First-principles data

At the r²SCAN+U level, MnCuYO₄ (No. 10) shows a unit-cell volume of 171.9 Å³ and a number of formula units Z of 2.